compound  space group  theory  result
CsSnIBr2  P4/mmm  DFT (LDA)  unit cell volume (Z = 1) 198.6 Å³; volume per atom 39.72 Å³
Al5Co12Re12  I-43m  DFT-PBE  volume of the unit cell (58 atoms) 782.4 Å³; volume per atom 13.49 Å³
Y15CrAu16  Fm-3m  DFT-PBEsol  unit-cell volume 2820 Å³; number of atoms in the cell 128; volume per atom 22.03 Å³
LaSrGe4  I-4m2  PET-MAD-S 1.6 (machine-learned potential)  unit cell volume 293.2 Å³; number of formula units Z 2; volume per atom 24.44 Å³
ScNiBa2PO3  P4/nmm  DFT-PBEsol  unit cell volume 267.7 Å³; number of formula units Z 2
InCdAcO4  Pnma  DFT-r2SCAN  unit-cell volume 402.9 Å³; number of atoms in the cell 28; volume per atom 14.39 Å³
GaNi3  I4/mmm  PET-OMat-S (machine-learned potential)  volume of the conventional unit cell (Z = 2) 91.29 Å³
BaH2  Pnma  DFT-PBEsol  cell volume V 210.7 Å³; number of formula units Z 4
Sn2Hg2BaK  P-6m2  DFT-r2SCAN  unit cell volume 183.7 Å³; number of formula units Z 1
CrF2  P42/mnm  DFT-HSE06  unit cell volume 86.04 Å³; number of formula units Z 2
AlYbLiF6  P-31c  DFT-r2SCAN  volume of the conventional unit cell 214.7 Å³; number of atoms in the cell 18
Ga5Zn5Mo4  Cmmm  DFT-r2SCAN  cell volume (28 atoms) 442.1 Å³; volume per atom 15.79 Å³
Bi2Hf4SbP  P-3m1  DFT-r2SCAN  conventional cell volume 185.0 Å³; number of formula units Z 1
NiCo7Fe8  P4/mmm  EAM (force field)  volume of the conventional unit cell 182.3 Å³; number of formula units Z 1
Sn2NbS6  P-31m  vdW-DF2  cell volume V 226.9 Å³; number of atoms in the cell 9
Ta3AlC  Pm-3m  DFT-r2SCAN  unit-cell volume (Z = 1) 77.79 Å³; volume per atom 15.56 Å³
W4NbSi10  I4/mmm  DFT-r2SCAN  volume of the conventional unit cell (30 atoms) 408.9 Å³
CaWF6  Fm-3m  PET-MAD-S 1.6 (machine-learned potential)  conventional cell volume 605.2 Å³; number of atoms in the cell 32
CoTa3B4  C2/m  DFT-r2SCAN  unit cell volume 1654 Å³; number of formula units Z 20
ZnLuIn  P-62m  HISS  volume of the unit cell (Z = 3) 192.6 Å³
As2S2Se  R3m  MACE-MPA-0+D3(BJ) (machine-learned potential)  conventional cell volume (hexagonal axes) 322.0 Å³; number of atoms in the cell 15; volume per atom 21.47 Å³
In5Ni4Fe  P4/mmm  DFT-PBEsol  unit cell volume 150.3 Å³; number of atoms in the cell 10
GaCoFe2  P4/mmm  DFT-r2SCAN  unit-cell volume 48.08 Å³; number of formula units Z 1
In2MgCa  Fm-3m  r2SCANh  cell volume 403.4 Å³; number of formula units Z 4